{"compound": "MoCrB2", "space_group": "Amm2, orthorhombic", "method": "r2SCAN meta-GGA", "total spin moment [μB per formula unit]": 0.00}
{"compound": "Pd4Pt", "space_group": "R-3m, rhombohedral", "method": "r2SCAN meta-GGA", "net magnetic moment [μB per formula unit]": 2.0}
{"compound": "Ti3MoIr", "space_group": "Cmcm, orthorhombic", "method": "r2SCAN meta-GGA", "total spin moment per formula unit [μB]": 0.00}
{"compound": "Mn3Ir20B6", "space_group": "Fm-3m", "method": "DFT (PBE)", "remark": "another spin order may be lower", "magnetic moment per formula unit [μB]": 8.96}
{"compound": "NaLiMnS2", "space_group": "Cm", "method": "DFT (PBEsol)", "total magnetic moment [μB/formula unit]": 0.00}
{"compound": "La3Fe2N6", "space_group": "I4/mmm, tetragonal", "method": "r2SCAN meta-GGA", "remark": "other calculations of this phase find no net moment", "net magnetic moment [μB per formula unit]": 6.58}
{"compound": "Ca3YMn4O12", "space_group": "Pm", "method": "r2SCAN+U", "magnetic moment [μB/formula unit]": 13.0}
{"compound": "Fe2CoNi", "space_group": "Pmmm, orthorhombic", "method": "LAK", "total magnetic moment [μB/formula unit]": 8.04}
{"compound": "Na2PuCl5", "space_group": "Cmcm, orthorhombic", "method": "r2SCAN+U", "total magnetic moment [μB per formula unit]": 5.00}
{"compound": "Ta2NiO4Se2", "space_group": "Pm, monoclinic", "method": "r2SCAN+rVV10", "remark": "the magnetic order is undecided", "magnetic moment per formula unit [μB]": 0.46}
{"compound": "LaSiP2F", "space_group": "Pca21, orthorhombic", "method": "r2SCAN meta-GGA", "total magnetic moment per formula unit [μB]": 0.00}
{"compound": "Fe4CoPt3", "space_group": "I4/mmm, tetragonal", "method": "DFT (PBEsol)", "total spin moment per formula unit [μB]": 13.71}
{"compound": "CoFe", "space_group": "Cmmm, orthorhombic", "method": "AM05", "net magnetic moment [μB/formula unit]": 4.37}
{"compound": "Y3GeN", "space_group": "Cmcm, orthorhombic", "method": "r2SCAN meta-GGA", "total moment μ_tot [μB per formula unit]": 0.00}
{"compound": "CoOsIr", "space_group": "P-3m1, trigonal", "method": "DFT (PBEsol)", "total magnetic moment [μB/formula unit]": 0.04}
{"compound": "KP8", "space_group": "P-1, triclinic", "method": "r2SCAN+rVV10", "total spin moment [μB/formula unit]": 0.00}
{"compound": "NiSeS", "space_group": "Pca21, orthorhombic", "method": "r2SCAN+rVV10", "magnetic moment [μB/formula unit]": 0.00}
{"compound": "Sr3Zn4Ga4", "space_group": "Immm, orthorhombic", "method": "r2SCAN meta-GGA", "magnetic moment [μB/formula unit]": 0.00}
{"compound": "YIn2Se4", "space_group": "R-3m", "method": "rev-vdW-DF2", "magnetic moment [μB/formula unit]": 0.00}
{"compound": "Na2Mn9O18", "space_group": "Pbam", "method": "r2SCAN+U", "remark": "the magnetic order is undecided", "total spin moment per formula unit [μB]": 29.0}
{"compound": "CsRbMgMnF6", "space_group": "Pmmm, orthorhombic", "method": "RS-DDH", "remark": "another spin order may be lower", "magnetic moment [μB per formula unit]": 5.0}
{"compound": "AmSiBO5", "space_group": "P31, trigonal", "method": "r2SCAN meta-GGA", "net magnetic moment [μB/formula unit]": 6.0}
{"compound": "Li2Zn2InGa5As8", "space_group": "Pmm2, orthorhombic", "method": "DFT (PBEsol)", "total magnetic moment per formula unit [μB]": 0.00}
{"compound": "FeAg", "space_group": "P4/mmm, tetragonal", "method": "rSCAN", "magnetic moment [μB/formula unit]": 3.07}
{"compound": "BaFeSO", "space_group": "P21/m, monoclinic", "method": "r2SCAN meta-GGA", "total spin moment [μB/formula unit]": 0.00}
{"compound": "LiCuO2", "space_group": "R-3m, rhombohedral", "method": "r2SCAN+U", "total magnetic moment per formula unit [μB]": 0.00}
{"compound": "W13PbAs2", "space_group": "P4/mmm, tetragonal", "method": "r2SCAN meta-GGA", "magnetic moment [μB per formula unit]": 0.00}
{"compound": "La2MnIr4As3", "space_group": "P-4m2", "method": "HSE06 hybrid DFT", "remark": "not the ground state", "total magnetic moment per formula unit [μB]": 4.31}
{"compound": "iron diantimonide", "space_group": "Pnnm, orthorhombic", "method": "DFT (PBE)", "remark": "other calculations of this phase find no net moment", "total spin moment [μB per formula unit]": 0.96}
{"compound": "FeCo2Ga3", "space_group": "P4/mmm, tetragonal", "method": "r2SCAN meta-GGA", "remark": "doubtful: it relaxed to a cell whose proportions differ from the given one's by over 8%; other calculations of this phase find no net moment", "magnetic moment per formula unit [μB]": 2.06}
{"compound": "FePdNi", "space_group": "I4mm, tetragonal", "method": "r2SCAN meta-GGA", "net moment [μB/formula unit]": 4.04}
{"compound": "Fe2TaGe", "space_group": "Fm-3m, cubic", "method": "r2SCAN meta-GGA", "magnetic moment per formula unit [μB]": 0.00}